MgLa$_2$TiO$_6$ [C2/m, monoclinic] by HISS => calculated band gap 5.77 eV
CaScAg6 [C2/m] by r²SCAN => permittivity at 633 nm (ε1) -5.4, permittivity at 633 nm (ε2) 11
ordered Mg$_{0.25}$Cd$_{0.75}$O [Pmmm, orthorhombic] by r²SCAN => hole mass (along b) 0.49 m_e, hole mass (along a) 1.4 m_e, hole mass (along c) 1.6 m_e
monoclinic HfO$_2$, Cu interstitial neighboring a Si-on-Hf substitution by HSE06 (remark: shallow levels aren't counted) => highest stable charge 3 e, lowest stable charge -1 e
CaCuSn$_2$ [P2$_1$/m, monoclinic] by r²SCAN => nearest neighbours (Cu–Sn) 2.51 Å, nearest neighbours (Ca–Sn) 3.37 Å
K$_6$ZnF$_{12}$ [R$\bar{3}$, rhombohedral] by r²SCAN => calculated band gap 0.00 eV
Cu2CdGeTe2S2 [C2] by HSEsol => formation energy -0.39 eV/atom
Fe$_2$Sb$_2$O$_7$ [C2/m, monoclinic] by LDA+SOC (remark: not the ground state) => density of states within about 0.4 eV of the Fermi level 0.504 states/eV per atom, largest spin moment on one atom 3.646 μB, largest orbital moment on one atom, in size 0.063 μB
Heusler NbRu$_2$Ga by HSE06 (remark: without LO-TO splitting) => highest zone-center phonon 253 cm-1
CmSeBr [P2$_1$/c, monoclinic] by r²SCAN+rVV10 => electron effective mass 14.00 m_e
K$_2$TeAt$_4$ [I4/mmm, tetragonal] by r²SCAN+rVV10 => nearest neighbours (Te–At) 3.07 Å, nearest neighbours (K–At) 3.74 Å
SrS$_2$ [I4/mcm, tetragonal], Cl-on-S substitution by r²SCAN with HSE06 band edges (remark: further charges may be stable) => transition level above valence band (0/-1) 0.94 eV, transition level below conduction band (0/-1) 1.41 eV
GeSb$_4$S$_7$ [P2$_1$/m, monoclinic] by r²SCAN+rVV10 => elastic constant (C11) 44.9 GPa, elastic constant (C12) 25.3 GPa, elastic constant (C13) 13.5 GPa, elastic constant (C22) 96.1 GPa, elastic constant (C23) 15.2 GPa, elastic constant (C33) 32.6 GPa
hafnium oxide (010) [Pbca]/trigonal SrZn$_2$As$_2$(0001) by r²SCAN+rVV10 => work of separation 0.97 J/m², shortest distance across 1.97 Å, interface dipole 0.09 eV
cubic LuCu$_5$ by r²SCAN => colour CIELAB (L*) 83, colour CIELAB (a*) -2, colour CIELAB (b*) 4, colour CIELAB (C*) 4
Na$_2$Te$_2$ [P6$_3$/mmc, hexagonal] by HSE06 => formation energy -0.80 eV/atom [lab value: NaTe (phase not stated): formation enthalpy -41.4 kcal/mol (298 K)]